crystal  space group  lab value  functional  result
Ag<sub>8</sub>Sb  I4/mmm  -  r2SCAN meta-GGA  elastic shear modulus 22.7 GPa; tensile modulus 63.1 GPa; negative ratio of transverse to axial strain 0.39; theoretical density 10 g/cc; bulk modulus (K) 95.6 GPa; A<sub>U</sub> 1.9
Au2CuSi  Imm2  -  r2SCAN meta-GGA  elastic shear modulus 26.6 GPa; tensile modulus 74.2 GPa; negative ratio of transverse to axial strain 0.39; theoretical density 12.1 g/cc; bulk modulus (K) 102 GPa; A<sub>U</sub> 1.5
Y<sub>3</sub>Sc<sub>2</sub>Sn<sub>3</sub>  P6<sub>3</sub>/mcm  -  r2SCAN meta-GGA  elastic shear modulus 51.5 GPa; tensile modulus 124 GPa; negative ratio of transverse to axial strain 0.21; theoretical density 5.63 g/cc; bulk modulus (K) 70.0 GPa; A<sub>U</sub> 0.11
Ti<sub>2</sub>MnFe<sub>3</sub>  P6<sub>3</sub>/mmc  -  r2SCAN meta-GGA  elastic shear modulus 84 GPa; tensile modulus 204 GPa
Ba<sub>4</sub>Te<sub>3</sub>S  Pmmm  -  r2SCAN+rVV10  elastic shear modulus 20.1 GPa; tensile modulus 50.6 GPa; negative ratio of transverse to axial strain 0.26; theoretical density 4.93 g/cc; bulk modulus (K) 34.9 GPa; A<sub>U</sub> 1.4
rhombohedral Sb  R-3m  shear modulus 20.7 GPa (A7), Young's modulus 77.9 GPa (as-cast)  r2SCAN meta-GGA  elastic shear modulus 25 GPa; tensile modulus 59 GPa
TiTaVCr<sub>3</sub>  R3m  -  r2SCAN meta-GGA  elastic shear modulus 90 GPa; tensile modulus 237 GPa
CoIr5  C2/m  -  r2SCAN meta-GGA  elastic shear modulus 207 GPa; tensile modulus 515 GPa; negative ratio of transverse to axial strain 0.24; theoretical density 20.5 g/cc; bulk modulus (K) 335 GPa; A<sub>U</sub> 0.26
YZrCo<sub>2</sub>  Amm2  -  DFT (PBEsol)  elastic shear modulus 33 GPa; tensile modulus 89 GPa
paracelsian-type SrGa<sub>2</sub>Si<sub>2</sub>O<sub>8</sub>  -  -  r2SCAN meta-GGA  elastic shear modulus 35.5 GPa; tensile modulus 92.2 GPa; negative ratio of transverse to axial strain 0.30; theoretical density 3.79 g/cc; bulk modulus (K) 75.6 GPa; A<sub>U</sub> 0.47
YAgO<sub>3</sub>  Pbcm  -  r2SCAN meta-GGA  elastic shear modulus 46.7 GPa; tensile modulus 124 GPa; negative ratio of transverse to axial strain 0.33; theoretical density 6.16 g/cc; bulk modulus (K) 114 GPa; A<sub>U</sub> 2.4
LaSiP<sub>3</sub>  P2<sub>1</sub>/c  -  r2SCAN meta-GGA  elastic shear modulus 37.1 GPa; tensile modulus 92.9 GPa; negative ratio of transverse to axial strain 0.25; theoretical density 3.90 g/cc; bulk modulus (K) 62.4 GPa; A<sub>U</sub> 0.22